First-principles data

Calculations on CrMgO₆Si₂ (space group C2/c) with r2SCAN+U yield a T_N of 32 K, a magnetic transition temperature (MFA) of 165 K, a Curie–Weiss temperature of -163 K, a total magnon bandwidth W_mag of 21 meV, a spin-wave velocity along the fastest direction of 7.8 km s⁻¹ and a slowest magnon speed of 2.2 km s⁻¹.
With r2SCAN+U, we obtain for CuO₆PdTe (space group C2/c) a T_N of 8.4 K, a magnetic transition temperature (MFA) of 14 K, a Curie–Weiss temperature of -8.8 K, a total magnon bandwidth W_mag of 9.1 meV, a spin-wave velocity along the fastest direction of 5.5 km s⁻¹ and a slowest magnon speed of 1.1 km s⁻¹.
With r2SCAN+U, we obtain for F₇K₂Mn₂Rb (space group I4/mmm) a T_N of 51 K, a magnetic transition temperature (MFA) of 97 K, a Curie–Weiss temperature of -103 K, a total magnon bandwidth W_mag of 9.9 meV and a spin-wave velocity along the fastest direction of 4.1 km s⁻¹.